compound; space group; case; functional; remark; result
LaRuGe3; #107; -; DFT-PBEsol; -; volume per atom 19.5 Å³ per atom
Sr9In3O2; #164; -; DFT-r2SCAN; -; "Fermi-level DOS projected onto Sr 4d orbitals (per eV per Sr atom) 0.54; Fermi-level DOS projected onto In 5s orbitals (per eV per In atom) 0.008; Fermi-level DOS projected onto In 5p orbitals (per eV per In atom) 1.23; Fermi-level DOS projected onto O 2p orbitals (per eV per O atom) 0.004"
ScZrCoRu; F-43m; -; r²SCAN + spin-orbit coupling; -; "orbital moment of Co for c-axis magnetisation 0.041 Bohr magnetons; orbital moment of Ru for c-axis magnetisation 0.005 Bohr magnetons; orbital magnetic moment of cobalt with spins along the a axis 0.042 Bohr magnetons; orbital magnetic moment of ruthenium with spins along the a axis 0.004 Bohr magnetons"
Li2ClI; I-42d; +3% biaxial strain in the (001) plane; PBE0; -; calculated energy gap 6.11 eV
L12 NbRu3; #221; -; DFT-r2SCAN; -; lowest optical phonon frequency at Γ (imaginary shown as negative) 135.5 cm⁻¹
Nb2Ru3Al; #123; (110) surface, 8.8 Å thick film; optB86b-vdW; doubtful; D(E) averaged from about 0.2 eV below to about 0.2 eV above E_F 0.535 states/eV per atom
CaScPu2O8; #59; -; DFT-HSE06; -; calculated minimum direct band gap 2.66 eV
YWO4; #65; (001) in-plane biaxial strain of -2%; DFT-PBEsol; -; volume per atom 12.5 Å³ per atom
Y2AuSb4; #115; -; r²SCAN+rVV10; -; "Fermi-level DOS projected onto Y 4d orbitals (per eV per Y atom) 0.32; Fermi-level DOS projected onto Au 5d orbitals (per eV per Au atom) 0.11; Fermi-level DOS projected onto Sb 5s orbitals (per eV per Sb atom) 0.030; Fermi-level DOS projected onto Sb 5p orbitals (per eV per Sb atom) 0.42"
TaVRu; #107; -; DFT-r2SCAN; -; "interband contribution to ε_2 at 3 eV 26; interband contribution to ε_2 at 5 eV 13"
CaGe(SO4)3; #161; -; DFT-r2SCAN; -; "one-dimensional r.m.s. amplitude of vibration of calcium atoms at 298 K 0.094 Å; one-dimensional r.m.s. amplitude of vibration of germanium atoms at 298 K 0.070 Å; one-dimensional r.m.s. amplitude of vibration of sulfur atoms at 298 K 0.077 Å; one-dimensional r.m.s. amplitude of vibration of oxygen atoms at 298 K 0.113 Å"
TiPd3In; C2/m; -; DFT-r2SCAN; -; density of states at the Fermi level 0.37 per eV per atom
HgSe; #223; -; r²SCAN+rVV10; -; "Fermi-level DOS projected onto Hg 5d orbitals (per eV per Hg atom) 0.001; Fermi-level DOS projected onto Se 4p orbitals (per eV per Se atom) 0.010"
GdBi18Sb5Se36; Pm; -; r²SCAN+rVV10; -; modulus of elasticity 29 GPa
CaTi2O4-type MgCr2O4; -; (131) surface, top layer a half layer of O, then a half layer of MgO, a half layer of Cr2O, a half layer of MgO, a half layer of O and O; r²SCAN+U; -; "E_SS − E_V (filled surface states) 0.26 eV; E_CBM − E_SS (lowest unoccupied surface state) 1.09 eV; tensile surface stress τ averaged over in-plane directions 1.6 N/m"
HfTa2B4; #71; -; DFT-r2SCAN; -; "reflectance at 450 nm 47 %; reflectance at 550 nm 52 %; reflectance at 633 nm 53 %; reflectance at 650 nm 53 %"
MnHPO3; #14; -; r²SCAN+U; -; "average net Bader charge per Mn atom 1.61 e; average net Bader charge per H atom -0.59 e; average net Bader charge per P atom 3.67 e; average net Bader charge per O atom -1.56 e"
Sb2TeSe2; #166; temperature: 300, bands: hse06, doping: 19; Boltzmann transport with scattering in proportion to the density of states (r²SCAN's bands fitted to HSE06's, with spin-orbit coupling); -; "Seebeck coefficient at 300 K and an electron concentration of 10¹⁹ cm⁻³ (scattering rate proportional to the DOS) -66 μV/K; p-type Seebeck coefficient S (10¹⁹ cm⁻³, 300 K, DOS-proportional scattering) 106 μV/K"
LiRh2Si; #225; -; MACE-MPA-0 (machine-learned potential); -; lowest optical phonon frequency at Γ (imaginary shown as negative) 214.1 cm⁻¹
MgCu3H; Pm-3m; spin-orbit: if heavy; r²SCAN with the coupling to phonons; -; Sommerfeld constant from r2SCAN with any spin-orbit coupling correction included 6.96 mJ/(mol K²)
SrZnPdF6; #149; -; DFT-r2SCAN; without LO-TO splitting; highest optical phonon frequency at Γ 436 cm⁻¹
GeSb2Te4; #160; As-for-Ge substitution, under the most favorable growth conditions for the defect; r²SCAN+rVV10 with HSE06 band edges; further charges may be stable; defect formation energy at mid-gap 0.66 eV
TlCrMo2O8; #164; -; r²SCAN+U shifted to the HSE06 gap; -; "photon energy at which the direct absorption coefficient reaches 1 μm⁻¹ 4.36 eV; calculated absorption onset relative to the band gap 0.20 eV; photon energy at which the direct absorption coefficient reaches 10 μm⁻¹ 4.51 eV; linear absorption coefficient (direct transitions, 589 nm) 0.00 per μm; ideal solar conversion efficiency of a 0.5 micron thick PV cell without phonon-assisted absorption 0.0 %"
In5Sb; #189; -; DFT-r2SCAN; -; "interband contribution to ε_2 at 3 eV 6.1; interband contribution to ε_2 at 5 eV 1.5"